Calculated properties

Within r2SCAN, ZrPdSn (#62) is found to have an ε″ (interband, 3 eV) of 13 and an ε″ (interband, 5 eV) of 9.3.
Within r2SCAN, LaZn$_{2}$Al (#38) is found to have an ε″ (interband, 0.5 eV) of 53, an ε″ (interband, 0.75 eV) of 55, an ε″ (interband, 1 eV) of 49, an ε″ (interband, 1.25 eV) of 37, an ε″ (interband, 1.5 eV) of 36 and an ε″ (interband, 2 eV) of 34.
ScZr$_{5}$Al$_{2}$ (#55) was studied in r2SCAN, where its ε″ (interband, 3 eV) equals 13 and its ε″ (interband, 5 eV) equals 5.5.
Co$_{3}$Rh$_{2}$Ga$_{8}$ (#65) was studied in r2SCAN, where its ε″ (interband, 3 eV) equals 11 and its ε″ (interband, 5 eV) equals 7.6.
Within r2SCAN, Ba$_{2}$ZrO$_{3}$ (#71) is found to have an ε″ (interband, 3 eV) of 2.7 and an ε″ (interband, 5 eV) of 3.0.
Within r2SCAN, SrZn3 (Cmcm) is found to have an ε″ (interband, 0.5 eV) of 61, an ε″ (interband, 0.75 eV) of 41, an ε″ (interband, 1 eV) of 28, an ε″ (interband, 1.25 eV) of 21, an ε″ (interband, 1.5 eV) of 18 and an ε″ (interband, 2 eV) of 13.
TiAuZn (#187) was studied in r2SCAN, where its ε″ (interband, 3 eV) equals 8.3 and its ε″ (interband, 5 eV) equals 8.5.
TaSi (#198) was studied in r2SCAN, where its ε″ (interband, 0.5 eV) equals 39, its ε″ (interband, 0.75 eV) equals 34, its ε″ (interband, 1 eV) equals 26, its ε″ (interband, 1.25 eV) equals 24, its ε″ (interband, 1.5 eV) equals 23 and its ε″ (interband, 2 eV) equals 19.